According to EV93, Cs4 S1 Se1 (R-3m) (remark: doubtful) has a hole effective mass (harmonic mean over directions) of 2.259 m0.
At the PBEsol+D3(BJ) level, LaSO (Cmce) (-3.6% biaxial strain in the (010) plane, other dimensions held) (remark: doubtful) shows a hole effective mass (harmonic mean over directions) of 0.993 m0.
According to GLLB-SC, As2 Ca2 S1 Sr2 (I4/mmm) has a hole effective mass (harmonic mean over directions) of 0.503 m0.
According to PBEsol, Ca1 Mg5 Se6 (C2/m) ((100) plane strained biaxially by +1.6%) has a hole effective mass (harmonic mean over directions) of 0.356 m0, an energy relative to the unstrained structure of 4.038 meV atom⁻¹ and a mean in-plane stress (negative in compression) of 1.909 GPa.